Simulation summary

r²SCAN+rVV10 run on SbO2F [C2/m] finished: unit cell volume (Z = 8) = 405.1 Å³, volume per atom = 12.66 Å³